Calculated properties

crystal & space group & case & theory & result \\
\hline
SrGa2O4 & P21/c & (010) surface, ending in O over 2 O, from the bulk band edges & DFT-HSE06 & surface electron affinity (EA) 3.31 eV \\
GdIrH6 & R-3m & - & DFT-r2SCAN & magnetic moment per atom 0.00 Bohr magnetons per atom \\
HfTaSeTe3 & Pm & +2% biaxial strain in the (001) plane & HISS & calculated electronic band gap 0.00 eV \\
K2Tl3Br5 & C2/m & - & r²SCAN+rVV10 & electron DOS mass m$_{de}$ 2.0 mₑ; 300 K effective density of conduction-band states N$_C$ 6.9e+19 cm^-3; energy separation between the two lowest conduction bands 0.30 eV; effective hole mass 2.1 mₑ; density-of-states mass m$_d$* for holes 5.4 mₑ; valence-band effective DOS at room temperature 3.2e+20 cm^-3 \\
AgMoCl$_4$ & C2/c, monoclinic & - & r²SCAN+U+rVV10 & electron effective mass at 9° from the a axis 2.5 mₑ; electron m* at 9° relative to the a–b plane normal 4.5 mₑ; electron effective mass m$_e$* along the b direction 4.7 mₑ \\
CdCl2-type nickel chloride & - & V$_\text{Ni}$ migration, ion charge: 2, path: the easiest that leads in all three directions & r²SCAN+U+rVV10 on a learned potential's paths & E$_m$ (3D) 1.68 eV \\
Co3Ir3Ni2Si4 & I-42m & - & DFT-HSE06 & E$_f$ -0.26 eV/atom \\
NdPuSbI$_2$ & P3m1, trigonal & - & r²SCAN+rVV10 & Nd–Sb nearest-neighbor distance 3.12 angstrom; Pu–Sb nearest-neighbor distance 3.12 angstrom; Pu–I nearest-neighbor distance 3.21 angstrom; Nd–I nearest-neighbor distance 3.23 angstrom \\